We ran r2SCAN on LaPtAlGe2 [I4mm] and found that its energy above hull (E_hull) is 79 meV atom⁻¹, its energy of cohesion is 5.05 eV atom⁻¹, its density of states at the Fermi energy is 0.38 per eV per atom, its bare linear specific-heat coefficient γb is 4.45 mJ/(mol K²), its D_calc is 8.34 g/cm3 and its E_form (SOC) is -0.849 eV atom⁻¹.
We ran r2SCAN on ZrAl2Si (zirconium aluminum silicide) [Cmcm] and found that its energy above hull (E_hull) is 70 meV atom⁻¹, its energy of cohesion is 4.83 eV atom⁻¹, its density of states at the Fermi energy is 0.27 per eV per atom, its bare linear specific-heat coefficient γb is 2.56 mJ/(mol K²) and its D_calc is 4.32 g/cm3.
When Ag3SnTe4 (silver tin telluride) [Pmn21] is calculated with r²SCAN+rVV10, the energy above hull (E_hull) is 51 meV atom⁻¹, the energy of cohesion is 2.96 eV atom⁻¹, the density of states at the Fermi energy is 0.47 per eV per atom, the bare linear specific-heat coefficient γb is 8.80 mJ/(mol K²), the D_calc is 6.17 g/cm3 and the E_form (SOC) is -0.083 eV atom⁻¹.
We ran r2SCAN on Ca2Pt3Ga4Si (calcium platinum gallium silicide) [P-4m2] and found that its energy above hull (E_hull) is 86 meV atom⁻¹, its energy of cohesion is 4.52 eV atom⁻¹, its density of states at the Fermi energy is 0.38 per eV per atom, its bare linear specific-heat coefficient γb is 9.0 mJ/(mol K²), its D_calc is 8.70 g/cm3 and its E_form (SOC) is -0.777 eV atom⁻¹.
We ran r2SCAN on the Y-Mg-Ga compound YMg4Ga2 [P42/mnm] and found that its energy above hull (E_hull) is 46 meV atom⁻¹, its energy of cohesion is 2.66 eV atom⁻¹, its density of states at the Fermi energy is 0.44 per eV per atom, its bare linear specific-heat coefficient γb is 7.28 mJ/(mol K²) and its D_calc is 3.59 g/cm3.
When V2CrPd9 [P4/mmm] is calculated with r2SCAN, the energy above hull (E_hull) is 0.0 meV atom⁻¹, the energy of cohesion is 4.39 eV atom⁻¹, the density of states at the Fermi energy is 0.86 per eV per atom, the bare linear specific-heat coefficient γb is 24.4 mJ/(mol K²) and the D_calc is 10.49 g/cm3.
When the Mg-Zr-Au-In compound MgZrAuIn [Pmmm] is calculated with r2SCAN, the energy above hull (E_hull) is 98 meV atom⁻¹, the energy of cohesion is 3.74 eV atom⁻¹, the density of states at the Fermi energy is 0.53 per eV per atom, the bare linear specific-heat coefficient γb is 4.96 mJ/(mol K²), the D_calc is 8.83 g/cm3 and the E_form (SOC) is -0.449 eV atom⁻¹.
We ran PBEsol on MgGa2PbN4 (magnesium gallium lead nitride) [I-42m] and found that its lowest zone-centre optic mode frequency (negative when imaginary) is 134.0 cm^-1, its linear CTE α_avg (300 K) is 4.356 ppm/°C, its mode-averaged Grüneisen parameter at T = 300 K is 0.793, its Cp (300 K) is 149.68 J/(mol K) and its S at 298.15 K is 151.36 J/(mol K).
When MoFe3Pt12 [P4/mmm] is calculated with r2SCAN, the energy above hull (E_hull) is 16 meV atom⁻¹, the energy of cohesion is 5.77 eV atom⁻¹, the density of states at the Fermi energy is 0.67 per eV per atom, the bare linear specific-heat coefficient γb is 25.1 mJ/(mol K²), the D_calc is 18.25 g/cm3 and the E_form (SOC) is -0.269 eV atom⁻¹.
We ran PBEsol+DMFT on NbSnS2Se2 [P-3m1] ((0001)-plane biaxial strain: +1%, cell clamped out of plane) and found that its electronic heat capacity coefficient is 7.350 mJ/(mol K²).
When the Y-Ag-In compound Y4Ag2In5 [P2/m] is calculated with r2SCAN, the energy above hull (E_hull) is 71 meV atom⁻¹, the energy of cohesion is 3.60 eV atom⁻¹, the density of states at the Fermi energy is 0.69 per eV per atom, the bare linear specific-heat coefficient γb is 17.8 mJ/(mol K²) and the D_calc is 6.92 g/cm3.
When CeCr2Si2C [P4/mmm] is calculated with r2SCAN, the energy above hull (E_hull) is 0.0 meV atom⁻¹, the energy of cohesion is 5.09 eV atom⁻¹, the density of states at the Fermi energy is 0.75 per eV per atom, the bare linear specific-heat coefficient γb is 10.62 mJ/(mol K²) and the D_calc is 6.06 g/cm3.
We ran r²SCAN+rVV10 on amorphous Sb25Ge19Se56 (remark: a learned potential made the glass) and found that its vibrational entropy (300 K) is 5.16 k_B per atom and its zero-point energy (ZPE) is 24.2 meV atom⁻¹.
When the La-Au-Sn compound La3Au2Sn4 [C2/m] is calculated with r2SCAN, the energy above hull (E_hull) is 26 meV atom⁻¹, the energy of cohesion is 4.37 eV atom⁻¹, the density of states at the Fermi energy is 0.62 per eV per atom, the bare linear specific-heat coefficient γb is 13.14 mJ/(mol K²), the D_calc is 8.43 g/cm3 and the E_form (SOC) is -0.866 eV atom⁻¹.
When the Ca-Co-Ni compound Ca2CoNi3 [C2/m] (+3.6% [010] uniaxial strain, lateral dimensions fixed) is calculated with PBEsol+DMFT, the electronic heat capacity coefficient is 26.430 mJ/(mol K²).
We ran r2SCAN on the Zr-Ga compound Zr2Ga [P-62m] and found that its energy above hull (E_hull) is 27 meV atom⁻¹, its energy of cohesion is 5.24 eV atom⁻¹, its density of states at the Fermi energy is 0.67 per eV per atom, its bare linear specific-heat coefficient γb is 4.77 mJ/(mol K²) and its D_calc is 6.75 g/cm3.
When Pd2In with 6 of 16 Pd atoms replaced by Ag and 4 of 8 In atoms by Zn is calculated with r2SCAN (remark: it fails the test of stability), the (V_compound − V_elements)/V_elements is -7.01 %, the ΔHf is -0.379 eV/atom and the formation energy relative to competing phases is 0.065 eV/atom.
We ran PBEsol+DMFT on the Nb-Co-Ni compound NbCo2Ni [P4/mmm] and found that its electronic heat capacity coefficient is 22.112 mJ/(mol K²).
We ran r²SCAN with the coupling to phonons on Nb2AlC MAX phase [P63/mmc] and found that its linear specific heat coefficient at the r2SCAN level is 4.95 mJ/(mol K²). Experimentally, it has a Sommerfeld coefficient of 6 mJ/(mol K²) (MAX phase, low-temperature heat capacity).
We ran r2SCAN on the Pd-Pt-Au compound PdPtAu2 [R3m] and found that its energy above hull (E_hull) is 67 meV atom⁻¹, its energy of cohesion is 4.17 eV atom⁻¹, its density of states at the Fermi energy is 0.51 per eV per atom, its bare linear specific-heat coefficient γb is 4.84 mJ/(mol K²), its D_calc is 17.75 g/cm3 and its E_form (SOC) is -0.020 eV atom⁻¹.
We ran r2SCAN on Hf2TiO6 (hafnium titanium oxide) [P42/mnm] and found that its vibrational contribution to the entropy at 50 K is 12.6 J/(mol K), its vibrational contribution to the entropy at 100 K is 43.2 J/(mol K), its vibrational contribution to the entropy at 200 K is 113.4 J/(mol K), its vibrational contribution to the entropy at 298 K is 174.6 J/(mol K), its vibrational contribution to the entropy at 600 K is 309.6 J/(mol K) and its vibrational contribution to the entropy at 1000 K is 418.5 J/(mol K).
We ran r²SCAN+U on Ce4AmO9 (cerium americium oxide) [Imm2] and found that its density of states at the Fermi energy is 0.59 per eV per atom, its bare linear specific-heat coefficient γb is 19.5 mJ/(mol K²), its D_calc is 7.63 g/cm3 and its DOS at EF with SOC is 0.68 per eV per atom.
When Ga5Ge2 (gallium germanide) [C2/m] is calculated with PET-MAD, harmonic, on a structure that the potential relaxed and DFT didn't, the edge ratio ν_high/ν_low of the lowest-lying vibrational band gap predicted by an ML potential (1 for a gapless spectrum) is 1.07, the EZP (ML potential) is 29.1 meV atom⁻¹ and the harmonic lattice entropy at 298 K from ML force field phonons is 253.4 J/(mol K).
We ran r²SCAN+U on V6(P3O10)(P2O7)2 [P21/m] and found that its energy above hull (E_hull) is 31 meV atom⁻¹, its density of states at the Fermi energy is 0.24 per eV per atom, its bare linear specific-heat coefficient γb is 21.1 mJ/(mol K²) and its D_calc is 3.49 g/cm3.